compound & space group & system & functional & remark & result & lab value \\
\hline
ZrCuKTe$_3$ & Cmcm & - & DFT (r2SCAN) & - & net spin moment 0.00 μB per atom & - \\
InHf$_4$Ge$_7$ & I$\bar{4}$m2 & - & DFT (r2SCAN) & - & N(E$_F$) with SOC 0.23 per eV per atom & - \\
Ag$_2$ScYGe$_2$ & P3m1 & - & DFT (r2SCAN) & - & Y 4d contribution to N(E$_F$) in states per eV per Y atom 0.20; Sc 3d contribution to N(E$_F$) in states per eV per Sc atom 0.29; Ag 4d contribution to N(E$_F$) in states per eV per Ag atom 0.026; Ge 4s contribution to N(E$_F$) in states per eV per Ge atom 0.002; Ge 4p contribution to N(E$_F$) in states per eV per Ge atom 0.052 & - \\
PdCa$_3$Sr & Pm$\bar{3}$m & - & DFT (r2SCAN) & - & real part of the relative permittivity at 633 nm -7.6; imaginary relative permittivity (2nk) at 633 nm 7.5 & - \\
Zn$_5$Cu$_4$Ba$_2$ & C2/m & - & DFT (r2SCAN) & - & theoretical electronic band gap 0.00 eV & - \\
Fe & Fm$\bar{3}$m & $\mathrm{Li_{Fe}}$ defect, substituted fraction x = 1/27 & DFT (r2SCAN) & - & electronic DOS in a window of about ±0.4 eV centered on the Fermi energy 0.721 states/eV per atom; spin polarization P close to the Fermi level -69.28 %; largest local spin magnetic moment μ$_{spin}$ 2.780 μ_B & - \\
ordered AlP$_{0.5}$As$_{0.5}$ & I$\bar{4}$2d & - & hybrid DFT (HSE06) & - & theoretical electronic band gap 2.17 eV & - \\
TcHgO$_4$Cl & C2/m & - & r²SCAN+rVV10 shifted to the HSE06 gap & - & n (E ∥ b, λ = 589 nm) 2.07; refractive index for 589 nm light polarised at an angle of 20° to the a-axis 2.09; principal refractive index at 589 nm (axis inclined 50° to c) 2.23 & - \\
Re$_3$B/GaN(0001) metal-semiconductor junction & - & - & DFT (r2SCAN) & - & specific interfacial energy 2.87 J/m² & - \\
AlGaLa$_2$O$_6$ & C2/m & conduction-band electrons & HSE06 + SOC & - & thermopower at 600 K for a doping level of 1e+18 cm⁻³ -509 μV/K; thermopower at 600 K for a doping level of 1e+19 cm⁻³ -313 μV/K; thermopower at 600 K for a doping level of 1e+20 cm⁻³ -135 μV/K & - \\
Al$_2$Au$_2$SeS$_3$ & C2 & - & DFT (r2SCAN) & - & minimum optical phonon frequency ω$_{min}$ at the Γ point (imaginary modes negative) 38.09 cm-1 & - \\
Au2SnBi & P-6m2 & (11-20) surface, 6.7 Å film & HISS & - & electronic DOS in a window of about ±0.2 eV centered on the Fermi energy 0.431 states/eV per atom & - \\
AlZnIr$_2$Fe$_2$Ti$_2$ & P$\bar{4}$m2 & - & DFT (r2SCAN) & - & V/N 13.4 Å³/atom & - \\
cooperite (PtS) & - & biaxially strained by -1.5% in the (001) plane & WC & - & strain energy 4.240 meV atom⁻¹; average in-plane stress (σ$_{xx}$ + σ$_{yy}$)/2 (tensile > 0) -2.386 GPa & - \\
V$_2$NpNa$_3$Se$_6$ & C2/m & - & DFT (r2SCAN) & - & N(E$_F$) with SOC 0.66 per eV per atom & - \\
PtMn$_2$Ge & P4/mmm & - & DFT (r2SCAN) & - & second-order elastic constant C$_{11}$ 182 GPa; second-order elastic constant C$_{12}$ 96.3 GPa; second-order elastic constant C$_{13}$ 103 GPa; second-order elastic constant C$_{33}$ 215 GPa; second-order elastic constant C$_{44}$ 72.6 GPa; second-order elastic constant C$_{66}$ 52.5 GPa & - \\
AgPd$_2$Mo & P4/mmm & - & DFT (r2SCAN) & - & bare conduction-electron plasma energy E$_p$ 6.16 eV; minimum Drude plasma frequency over polarization directions 5.14 eV; lowest plasmon energy ħω_pl 9.40 eV; plasmonic quality factor −ε$_1$/ε$_2$ at 633 nm 0.06; opaque-surface solar absorptance α$_{sol}$ 33 %; light transmittance τ$_v$ of a 10 nm layer 18 % & - \\
hexagonal DyO$_3$H$_3$ & - & - & DFT (r2SCAN) & 4f levels left out & convex hull distance ΔE$_{hull}$ 0.0 meV atom⁻¹; ρ$_{calc}$ 5.94 g/cm³ & density = 5780 kg/m³ (hexagonal) \\
BiInPd$_2$Hf$_2$ & I$\bar{4}$2d & (001) surface plane, outermost layer Hf$_2$InBi, subsurface 2 Pd & DFT (r2SCAN) & - & work function 3.83 eV & - \\
AgF & P63/mmc & (10-10) surface, 13.2 Å film & DFT (r2SCAN) & - & surface formation energy 0.45 J/m² & - \\
VMnSbO$_6$ & Pbcn & - & r²SCAN+U, with HSE06's ε∞ & - & highest Γ-point phonon frequency including LO–TO splitting 877 cm-1; refractive index for light polarised along the slowest principal axis 2.29 & - \\
Sr3Ca2Au & Immm & - & DFT (r2SCAN) & - & V/N 45.3 Å³/atom & - \\
CuPd(110) on LiYF4(101) (scheelite structure) & - & - & r²SCAN+rVV10 & this method failed a lab check: a work of adhesion's change between two substrates & work of separation W$_{sep}$ 0.51 J/m²; adhesion work (no more than twice the surface energy of the metal) 0.51 J/m²; wetting angle 137 deg & - \\
V$_2$Bi$_4$O$_{11}$ & Cm & $\mathrm{F_{O}}$ defect, 4b site (0.32, 0.25, 0.71), under growth conditions most favorable to the defect & r²SCAN with HSE06 band edges & further charges may be stable; The perfect crystal gains by a distortion that a defect or a carrier set off in another calculation, so it is probably unstable at 0 K, and these numbers are for the undistorted form & midgap formation energy -0.09 eV & - \\
monoclinic Ca$_{2}$ScTaO$_{6}$ & P2$_{1}$/c & - & DFT (r2SCAN) & - & average Bader volume per Ca atom 11.6 Å^3; average Bader volume per Sc atom 8.2 Å^3; average Bader volume per Ta atom 8.8 Å^3; average Bader volume per O atom 13.6 Å^3 & - \\
HfW$_2$/AlGaN$_2$(000$\bar{1}$) metal-semiconductor junction & - & - & r²SCAN with HSE06 band edges & this method failed its lab check & Φ$_{Bn}$ -0.16 eV; Φ$_{Bp}$ 4.34 eV & - \\
TaIr$_3$Ba$_4$O$_{12}$ & R$\bar{3}$m & - & hybrid DFT (HSE06) & - & theoretical electronic band gap 1.29 eV & - \\
Au$_2$Zr & I4/mmm & - & PBE0 & in its own antiferromagnetic order & net spin moment 0.00 μB per atom & - \\
chalcopyrite CuGaTe2 & I-42d & interstitial H & hybrid DFT (HSE06) & - & transition level (+/−) above E$_v$ 0.58 eV; transition level (+/−) below E$_c$ 0.81 eV & - \\
TcCl$_4$ & Pbca & - & r²SCAN+rVV10 & - & second-order elastic constant C$_{44}$ 6.0 GPa; second-order elastic constant C$_{55}$ 14.5 GPa; second-order elastic constant C$_{66}$ 9.3 GPa & - \\
Cd$_6$Eu$_{11}$Sb$_{12}$ & C2/m & - & r²SCAN+rVV10 & - & Eu 5d orbital occupancy per atom 1.6; Eu 4f orbital occupancy per atom 6.9; E$_F$-referenced center of mass of the occupied Eu 4f partial DOS -0.37 eV; Cd 4d orbital occupancy per atom 9.9; E$_F$-referenced center of mass of the occupied Cd 4d partial DOS -9.69 eV; Sb 5s orbital occupancy per atom 1.5 & - \\
AlAu$_2$La & R$\bar{3}$m & - & PET-OMat-S (machine-learned potential) & doubtful: it relaxed to a cell whose proportions differ from the given one's by over 8%; without LO-TO splitting & highest phonon wavenumber at q = 0 (without LO–TO splitting) 243 cm-1 & - \\